First-principles data

crystal, space group, system, functional, resistivity ρ at 300 K [μΩ cm]
SmPdIn, "P-62m, No. 189", -, DFT-r2SCAN, 69.0
HfInSe, "P4/nmm, No. 129", -, DFT-PBEsol, 21.4
B3N2As, "P3m1, No. 156", at 4 GPa, DFT-r2SCAN, 23.9
TiMo2B4, Immm, -, DFT-PBEsol, 11.6